Calculated properties

Formula, Space group, System, Method, Density of states within about 0.4 eV of the Fermi level [states/eV per atom]
Ta2NbW5, #25, "neutral W-on-Nb antisite, 32 atoms per supercell", r2SCAN meta-GGA, 0.720
CsCl-type cobalt monoaluminide, -, -, SOGGA, 0.499
Y8BTe4S3, #166, -, r2SCAN meta-GGA, 0.318
Ca3Au4, #148, "Ga incorporated on the Au sublattice (site 1 of 3), substituted fraction x = 1/16", GGA-PBEsol, 0.450
Nb4WCr3N4, P4mm, -, GGA-PBEsol, 0.368
ZrRu2Ge2, #139, -, HSE06 hybrid DFT, 0.281
CuAu-type NbIr, -, "Bi incorporated on the Ir sublattice, substituted fraction x = 1/16", HSE06 hybrid DFT, 0.555
Mg6ZnGa, #69, "Au incorporated on the Mg sublattice (next to 2 Ga, 8 Mg and 2 Zn), substituted fraction x = 1/24", HSE12s, 0.357